DFT results

TiSnSi2O8 (Imm2) was studied in SevenNet-0 (machine-learned potential), where its volume of the unit cell equals 235.4 Å³ and its number of formula units Z equals 2.

Within r²SCAN, Zn6MoWN8 (Pm) is found to have a volume of the unit cell of 195.1 Å³ and a number of formula units Z of 1.

Within r²SCAN, ZnHfO3 (R3c) is found to have a unit cell volume (hexagonal axes) of 346.3 Å³ and a number of formula units Z of 6.

Nb4CuSn (I422) was studied in SevenNet-0 (machine-learned potential), where its cell volume V (12 atoms) equals 214.8 Å³ and its volume per atom equals 17.90 Å³.

Within GGA-PBEsol, NaLuRhSb (F-43m) is found to have a unit cell volume of 297.0 Å³ and a number of formula units Z of 4.

Zr2Si (I4/mcm) was studied in GGA-PBEsol, where its unit cell volume equals 226.3 Å³ and its number of formula units Z equals 4.

Sc3Ni2Zn4 (C2/m) was studied in r²SCAN, where its unit cell volume (Z = 2) equals 286.4 Å³.

Within LDA, PH3 (Ama2) (remark: doubtful: it relaxed to a cell whose proportions differ from the given one's by over 8%) is found to have a unit cell volume of 176.9 Å³, a number of atoms in the cell of 16 and a volume per atom of 11.06 Å³.

Nd3AlBr3 (Pm-3m) was studied in r2SCAN+rVV10, where its conventional cell volume (Z = 1) equals 215.3 Å³ and its volume per atom equals 30.76 Å³.

SeS3 (Cmc21) was studied in rev-vdW-DF2, where its unit cell volume (Z = 4) equals 347.4 Å³.

K3Ag2Zr4F23 (P21/c) was studied in r²SCAN, where its conventional cell volume equals 890.2 Å³ and its number of atoms in the cell equals 64.

Within r2SCAN+rVV10, Mg4TeSe3 (P-43m) is found to have a volume of the unit cell of 221.5 Å³ and a number of formula units Z of 1.